[HSE06] Cs₂Pd₃HfTe₆ [R3̄m]: magnetic moment per formula unit = 0.00 μB
[r2SCAN] LiWIr₂ [Fm3̄m]: magnetic moment per formula unit = 0.7 μB
[r2SCAN] RuTe2 [Pa-3]: magnetic moment per formula unit = 0.00 μB
[r2SCAN] Co2NiAl2 [R3m] (remark: another spin order may be lower): magnetic moment per formula unit = 2.67 μB